Calculated properties

r2SCAN+rVV10 gives CrTaSe₄ [P2/m, no. 10] a conventional cell volume of 135.8 Å³ and a number of formula units Z of 1.

DFT (LDA) gives praseodymium hexaboride [Pm3̄m, no. 221] a conventional cell volume of 68.39 Å³, a number of atoms in the cell of 7 and a volume per atom of 9.770 Å³.

r2SCAN+D3(BJ) predicts that Ga₃NPSb [P3m1, no. 156] has a conventional cell volume (Z = 1) of 116.8 Å³.

AM05 predicts that Y₂RhSi₂ [P4/mbm, no. 127] has a conventional cell volume (10 atoms) of 185.4 Å³.

PET-OMAD-S (machine-learned potential) predicts that pyrite-type nickel disulfide has a conventional cell volume (Z = 4) of 168.2 Å³.

r2SCAN+U gives orthorhombic CaVO₃ a conventional cell volume of 215.4 Å³ and a number of atoms in the cell of 20.

r2SCAN+rVV10 gives Co2SeS [P2] a conventional cell volume of 70.08 Å³ and a number of atoms in the cell of 4.

DFT (r2SCAN) predicts that CaCuGa [Imm2, no. 44] has a conventional cell volume of 233.4 Å³, a number of formula units Z of 4 and a volume per atom of 19.45 Å³.

DFT (r2SCAN) gives Y₅Si₄ [P4₁2₁2, no. 92] a conventional cell volume of 841.0 Å³ and a number of atoms in the cell of 36.

DFT (PBEsol) gives RbCrS2 [R3m] a conventional cell volume (hexagonal axes) of 249.1 Å³ and a number of atoms in the cell of 12.

r2SCAN+rVV10 predicts that CsAgBr₂ [P4̄m2, no. 115] has a conventional cell volume (Z = 2) of 272.0 Å³.

DFT (r2SCAN) predicts that LiMgCu [Pnma, no. 62] has a conventional cell volume (12 atoms) of 184.6 Å³ and a volume per atom of 15.38 Å³.

DFT (r2SCAN) predicts that BaMgCu₂ [R3̄m, no. 166] has a conventional cell volume (hexagonal axes, 12 atoms) of 298.1 Å³.

DFT (PBEsol) gives zinc indium selenide [P4̄2m, no. 111] a conventional cell volume (7 atoms) of 185.7 Å³ and a volume per atom of 26.53 Å³.

MACE-MPA-0 (machine-learned potential) gives HfAu4Zn [C2/m] a conventional cell volume (12 atoms) of 215.4 Å³.

r2SCAN0 predicts that ScRhS [F4̄3m, no. 216] has a conventional cell volume of 202.1 Å³ and a number of formula units Z of 4.

PBE+U gives Li₅Ca₂Eu₂As₅ [Cmcm, no. 63] a conventional cell volume (56 atoms) of 1234 Å³.

B3LYP predicts that phenakite-type FLiBe has a conventional cell volume (hexagonal axes, Z = 18) of 1376 Å³ and a volume per atom of 10.92 Å³.

DFT (r2SCAN) gives Y3Mg3CuAgAl [P-6] a conventional cell volume (9 atoms) of 205.9 Å³.

r2SCAN+SOC gives Ca3Ag2Ga [P4/mmm] a conventional cell volume of 148.5 Å³ and a number of atoms in the cell of 6.

hybrid DFT (HSE06) predicts that ordered HgTe₀.₇₅Se₀.₂₅ [P4̄3m, no. 215] has a conventional cell volume (8 atoms) of 271.5 Å³.

r2SCAN+rVV10 gives YCuZn [C2/m, no. 12] a conventional cell volume of 219.5 Å³ and a number of atoms in the cell of 12.

DFT (PBEsol) gives ZrScTi₂Ni₈In₄ [I4/mmm, no. 139] a conventional cell volume (Z = 2) of 460.2 Å³.

SevenNet-l3i5 (machine-learned potential) predicts that Sr2SnNbO6 [P4/mmm] has a conventional cell volume (Z = 1) of 139.5 Å³.